Computed values

| compound | symmetry | theory | plasma frequency [eV] | rms Fermi velocity [×10⁵ m/s] | resistivity times mean free path [×10⁻¹⁶ Ω m²] | lowest plasma frequency [eV] | highest plasma frequency [eV] | resistivity times mean free path along best axis [×10⁻¹⁶ Ω m²] |
|---|---|---|---|---|---|---|---|---|
| In$_4$Pd$_2$Ba | Pnma | r²SCAN | 3.75 | 6.00 | 22.1 | 2.58 | 5.07 | 12.6 |
| InCo$_4$Ge$_6$ | I$\bar{4}$2m | r²SCAN | 3.31 | 3.62 | 18.3 | 2.28 | 3.72 | 15.3 |